Simulation summary

crystal  space group  method  remark  energy of mixing from KLuSe2 and KLuS2 in the P-3m1 structure [meV/atom]
K$_3$Lu$_3$Se$_2$S$_4$  #12  PBEsol+D3(BJ)  doubtful: it includes the strain energy of another functional's geometry  4.474